BeTl2SiTe4 in I-42m
functional: HSE
computed band gap Eg: 0.75 eV

FeLiS2 in I-42d
functional: evGW@r²SCAN
computed band gap Eg: 3.60 eV

ZrLaKO4 in P-421m
functional: HSE
computed band gap Eg: 5.23 eV

ordered BeI1.5Cl0.5 in Cm
functional: HSE
computed band gap Eg: 5.23 eV

Ce2Pa2O7 in Fd-3m
functional: HSE
computed band gap Eg: 0.90 eV

VKTeO5 in P21/c
functional: HSE
computed band gap Eg: 4.47 eV

Co4Hf3As4 in Pm
functional: HSE
computed band gap Eg: 0.00 eV

Al8TaHf3 in R3m
functional: r²SCAN
computed band gap Eg: 0.00 eV

Fe2LaBr8 in Cm
functional: HSE
computed band gap Eg: 1.70 eV

InPdBa in C2/m, (110) face, t_film = 8.8 Å
functional: GGA-PBEsol
computed band gap Eg: 0.00 eV

Cd4CsAs3 in P4/mmm
functional: HSE
computed band gap Eg: 0.84 eV

Al2ZnB6 in P6/mmm, P6/mmm ordering, 50% unlike pairs
functional: HSE
computed band gap Eg: 0.00 eV

W3Mo2N5 in Cm, +1% biaxial strain in the (001) plane, other dimensions held
functional: DFT-LDA
computed band gap Eg: 0.00 eV

RhMnSrO6 in P312
functional: HSE
computed band gap Eg: 0.98 eV

IrGaInO6 in P-31c
functional: HSE
computed band gap Eg: 1.64 eV

CuPbRb2F6 in I4/m
functional: r²SCAN+U
computed band gap Eg: 2.16 eV